Calculated properties

| formula | symmetry | functional | atomic volume [Å³/atom] |
|---|---|---|---|
| KAu3S2 | C2/m | PET-MAD-S 1.6 (machine-learned potential) | 26.6 |